Calculations on SrMgPt2Sn (I-4m2) with DFT (r2SCAN) yield a hyperbolic bandwidth of 0.00 eV and a mean imaginary part of the interband dielectric function from 800 to 2500 nm of 29.